Simulation summary

Crystal; Symmetry; Functional; Magnetic moment [μB per formula unit]
Ni6Zr7S14; P3; DFT (r2SCAN); 0.00